Q: What does DFT (r2SCAN) give for Al₂BN₃ (space group P6₃mc)?
A: The unit cell volume (12 atoms) is 107.7 Å³.

Q: What does DFT (r2SCAN) give for IrLi₂N (space group Immm)?
A: The unit cell volume is 93.36 Å³ and the number of atoms in the cell is 8.

Task: estimate the DFT (PBEsol) result for MnCuGa (space group P63/mmc).
Answer: unit cell volume 75.93 Å³ and number of atoms in the cell 6

Q: What does DFT (r2SCAN) give for Sn₅C (space group Pm)?
A: The unit cell volume (72 atoms) is 2329 Å³.